DFT results

## CdIn3AsSe4 (C2221)
HSE06 with spin-orbit coupling where it matters, at 300 K results
electron density-of-states effective mass (HSE06): 0.12 m_0